Simulation summary

| formula | space group | case | method | remark | result |
|---|---|---|---|---|---|
| CaNiPd3O8 | R-3m | - | r²SCAN+U | - | modulus of rigidity 46.9 GPa; Young's modulus 119 GPa; Poisson's ratio ν 0.27; crystal density 5.20 g cm⁻³; bulk modulus B 76.1 GPa; universal anisotropy 1.7 |
| RuIrGa2 | P4/mmm | - | r²SCAN | - | electronic density of states N(E_F) with SO coupling 0.34 per eV per atom |
| Na2HgO2 | I4/mmm | at 600 K | r²SCAN | - | median mean free path of heat-carrying phonons 11 nm; median group velocity of heat-carrying phonons 2.1 km s⁻¹; median lifetime of heat-carrying phonons 4.8 ps |
| amorphous In31.6Ga8.4O60 | - | - | r²SCAN+rVV10 | a learned potential made the glass; this method failed its lab check; its conductivities tend to be low | κ at 300 K in the Allen-Feldman model 0.809 W/m·K; thermal diffusivity α at 300 K 0.319 mm²/s |
| Ca4TiSn3Si4O20 | P-1 | - | r²SCAN | - | formation energy -2.9 eV atom⁻¹ |
| Li5Pd6Ge | Cmmm | - | r²SCAN | - | interband contribution to ε_2 at 0.5 eV 68; interband contribution to ε_2 at 0.75 eV 53; interband contribution to ε_2 at 1 eV 43; interband contribution to ε_2 at 1.25 eV 33; interband contribution to ε_2 at 1.5 eV 23; interband contribution to ε_2 at 2 eV 15 |
| YAu4Sb | F-43m | - | r²SCAN | - | perceptual lightness L* 83; a* value -2; CIELAB yellow-blue coordinate b* 4; C*_ab 4 |
| Ba2ZnS2F2 | P-4m2 | - | r²SCAN | - | ω_max 374 cm^-1; frequency of the highest longitudinal optical (LO) mode at the Γ point 374 cm^-1; average phonon frequency ⟨ω⟩ 176 cm^-1; equivalent Debye temperature for the first phonon frequency moment 337 K; widest gap in the phonon density of states 0 cm^-1; zero-point energy (ZPE) 32.7 meV/atom |
| HfZr3S8 | R-3m | - | r²SCAN | - | r2SCAN-calculated gap in the absence of spin-orbit effects 1.12 eV |
| LiTl2AgTe4 | I-4 | - | r²SCAN+rVV10 | - | energy above the ground-state hull 71 meV/atom; cohesive energy 2.75 eV atom⁻¹; crystal density 6.30 g cm⁻³; E_form (SOC) -0.312 eV atom⁻¹ |
| Cs3Au2Br7 | I4/mmm | - | r²SCAN+rVV10 | - | interband contribution to ε_2 at 0.5 eV 6.3; interband contribution to ε_2 at 0.75 eV 3.6; interband contribution to ε_2 at 1 eV 5.3; interband contribution to ε_2 at 1.25 eV 6.8; interband contribution to ε_2 at 1.5 eV 4.0; interband contribution to ε_2 at 2 eV 0.95 |
| β-K2SO4-type thallous selenate | - | - | r²SCAN | - | highest longitudinal-optic (LO) polar mode frequency 883 cm^-1 |